La$_{3}$RhBi in No. 63 by r2SCAN+rVV10 → average atomic basin volume of lanthanum from Bader analysis 26.8 Å^3, average atomic basin volume of rhodium from Bader analysis 31.2 Å^3, average atomic basin volume of bismuth from Bader analysis 43.0 Å^3
SrAu$_{5}$Si$_{2}$ in No. 71 by DFT-r2SCAN → average atomic basin volume of strontium from Bader analysis 18.5 Å^3, average atomic basin volume of gold from Bader analysis 22.5 Å^3, average atomic basin volume of silicon from Bader analysis 13.2 Å^3
Ce$_{6}$O$_{5}$N in No. 12 by DFT-r2SCAN → average atomic basin volume of cerium from Bader analysis 19.3 Å^3, average atomic basin volume of oxygen from Bader analysis 12.2 Å^3, average atomic basin volume of nitrogen from Bader analysis 13.9 Å^3
Ba$_{3}$Pd$_{4}$Sb$_{4}$ in No. 47 by r2SCAN+rVV10 → average atomic basin volume of barium from Bader analysis 26.7 Å^3, average atomic basin volume of palladium from Bader analysis 24.8 Å^3, average atomic basin volume of antimony from Bader analysis 29.6 Å^3
C22H12F8N6NiO2 in P-1 by r2SCAN+rVV10 → average atomic basin volume of nickel from Bader analysis 11.5 Å^3, average atomic basin volume of carbon from Bader analysis 7.8 Å^3, average atomic basin volume of oxygen from Bader analysis 16.5 Å^3, average atomic basin volume of nitrogen from Bader analysis 13.8 Å^3, average atomic basin volume of hydrogen from Bader analysis 6.0 Å^3, average atomic basin volume of fluorine from Bader analysis 14.8 Å^3
Tb2Ru2O7 in Fd-3m by DFT-r2SCAN → average atomic basin volume of terbium from Bader analysis 13.3 Å^3, average atomic basin volume of ruthenium from Bader analysis 11.1 Å^3, average atomic basin volume of oxygen from Bader analysis 11.8 Å^3
RbMnInI$_{4}$ in No. 11 by r2SCAN+U+rVV10 → average atomic basin volume of rubidium from Bader analysis 29.9 Å^3, average atomic basin volume of manganese from Bader analysis 16.1 Å^3, average atomic basin volume of indium from Bader analysis 33.3 Å^3, average atomic basin volume of iodine from Bader analysis 52.5 Å^3
ordered In$_{1.75}$Ga$_{0.25}$Sn in No. 12 by DFT-r2SCAN → average atomic basin volume of indium from Bader analysis 26.5 Å^3, average atomic basin volume of gallium from Bader analysis 22.8 Å^3, average atomic basin volume of tin from Bader analysis 30.8 Å^3
AgAu$_{5}$Al in No. 123 by DFT-r2SCAN → average atomic basin volume of silver from Bader analysis 15.6 Å^3, average atomic basin volume of gold from Bader analysis 20.8 Å^3, average atomic basin volume of aluminum from Bader analysis 5.3 Å^3
Mo$_{2}$Ga$_{3}$Al$_{4}$ in No. 12 by DFT-r2SCAN → average atomic basin volume of molybdenum from Bader analysis 21.5 Å^3, average atomic basin volume of gallium from Bader analysis 16.3 Å^3, average atomic basin volume of aluminum from Bader analysis 10.9 Å^3
Zr2Ir3Si4 in Cmce by DFT-r2SCAN → average atomic basin volume of zirconium from Bader analysis 13.5 Å^3, average atomic basin volume of iridium from Bader analysis 21.1 Å^3, average atomic basin volume of silicon from Bader analysis 11.6 Å^3
C$_{10}$H$_{18}$N$_{2}$NiO$_{8}$ in No. 14 by r2SCAN+rVV10 → average atomic basin volume of nitrogen from Bader analysis 12.1 Å^3, average atomic basin volume of hydrogen from Bader analysis 5.1 Å^3, average atomic basin volume of nickel from Bader analysis 8.9 Å^3, average atomic basin volume of carbon from Bader analysis 8.5 Å^3, average atomic basin volume of oxygen from Bader analysis 15.7 Å^3
Cs$_{2}$NiF$_{6}$ in No. 225 by r2SCAN+U → average atomic basin volume of cesium from Bader analysis 34.6 Å^3, average atomic basin volume of nickel from Bader analysis 6.0 Å^3, average atomic basin volume of fluorine from Bader analysis 15.1 Å^3
Ca$_{2}$MoN$_{3}$ in No. 2 by DFT-r2SCAN → average atomic basin volume of calcium from Bader analysis 12.9 Å^3, average atomic basin volume of molybdenum from Bader analysis 12.8 Å^3, average atomic basin volume of nitrogen from Bader analysis 17.3 Å^3
C$_{10}$H$_{12}$Cl$_{2}$CuO$_{6}$ in No. 15 by r2SCAN+rVV10 → average atomic basin volume of copper from Bader analysis 9.1 Å^3, average atomic basin volume of hydrogen from Bader analysis 6.0 Å^3, average atomic basin volume of carbon from Bader analysis 8.2 Å^3, average atomic basin volume of oxygen from Bader analysis 14.7 Å^3, average atomic basin volume of chlorine from Bader analysis 27.4 Å^3
NaNiAl$_{3}$Cl$_{12}$ in No. 14 by r2SCAN+U+rVV10 → average atomic basin volume of sodium from Bader analysis 10.0 Å^3, average atomic basin volume of nickel from Bader analysis 10.2 Å^3, average atomic basin volume of aluminum from Bader analysis 4.5 Å^3, average atomic basin volume of chlorine from Bader analysis 33.5 Å^3
VPt$_{8}$ in No. 139 by DFT-r2SCAN → average atomic basin volume of vanadium from Bader analysis 8.7 Å^3, average atomic basin volume of platinum from Bader analysis 15.7 Å^3
SrLaPd$_{4}$In$_{2}$ in No. 187 by DFT-r2SCAN → average atomic basin volume of strontium from Bader analysis 19.8 Å^3, average atomic basin volume of lanthanum from Bader analysis 22.0 Å^3, average atomic basin volume of palladium from Bader analysis 23.8 Å^3, average atomic basin volume of indium from Bader analysis 22.7 Å^3
Sr4LaSe5 in I4/mmm by r2SCAN+rVV10 → average atomic basin volume of strontium from Bader analysis 19.3 Å^3, average atomic basin volume of lanthanum from Bader analysis 24.3 Å^3, average atomic basin volume of selenium from Bader analysis 39.2 Å^3
MgCoZn in No. 74 by DFT-r2SCAN → average atomic basin volume of magnesium from Bader analysis 6.1 Å^3, average atomic basin volume of cobalt from Bader analysis 19.3 Å^3, average atomic basin volume of zinc from Bader analysis 17.9 Å^3
K$_{4}$U$_{3}$O$_{8}$(AsO$_{4}$)$_{2}$ in No. 14 by DFT-r2SCAN → average atomic basin volume of potassium from Bader analysis 20.5 Å^3, average atomic basin volume of uranium from Bader analysis 14.4 Å^3, average atomic basin volume of arsenic from Bader analysis 8.3 Å^3, average atomic basin volume of oxygen from Bader analysis 16.9 Å^3
CaHf$_{2}$Rh$_{3}$ in No. 123 by DFT-r2SCAN → average atomic basin volume of calcium from Bader analysis 13.6 Å^3, average atomic basin volume of hafnium from Bader analysis 12.9 Å^3, average atomic basin volume of rhodium from Bader analysis 23.6 Å^3
YMgGa$_{2}$ in No. 123 by DFT-r2SCAN → average atomic basin volume of yttrium from Bader analysis 16.6 Å^3, average atomic basin volume of magnesium from Bader analysis 7.5 Å^3, average atomic basin volume of gallium from Bader analysis 28.5 Å^3